DFT results

1. LiCrGe$_2$O$_6$ pyroxene: PBE+D3 unit-cell volume 436.8 Å³, number of formula units Z 4, volume per atom 10.92 Å³
2. Sc8O3N5 (R-3m): r²SCAN unit-cell volume (hexagonal axes, 48 atoms) 537.6 Å³, volume per atom 11.20 Å³
3. Ta3Zr3GaBi2 (P-62m): MACE-MPA-0 (machine-learned potential) unit-cell volume 187.0 Å³, number of formula units Z 1
4. GdInO$_3$ (No. 185): PBE+U unit-cell volume 446.1 Å³, number of formula units Z 6
5. CeIrAlH$_2$ (No. 194): r²SCAN unit-cell volume 139.5 Å³, number of formula units Z 2
6. ZnPSe$_2$S (No. 2): DFT-LDA unit-cell volume (10 atoms) 204.2 Å³
7. Ta$_6$GaSi (No. 200): HISS unit-cell volume 134.9 Å³, number of atoms in the cell 8, volume per atom 16.86 Å³
8. LaMg$_2$VN$_4$ (No. 31): r²SCAN unit-cell volume 224.5 Å³, number of formula units Z 2
9. NbVN$_2$ (No. 174): r²SCAN unit-cell volume 116.7 Å³, number of atoms in the cell 12, volume per atom 9.727 Å³
10. CsRbTe (F-43m): OFR2 unit-cell volume (12 atoms) 640.6 Å³, volume per atom 53.38 Å³
11. Mo2W6Cr (Immm): r²SCAN unit-cell volume 277.0 Å³, number of atoms in the cell 18
12. Ni$_2$GeSi (No. 11): MACE-MPA-0 (machine-learned potential) unit-cell volume 103.1 Å³, number of formula units Z 2, volume per atom 12.89 Å³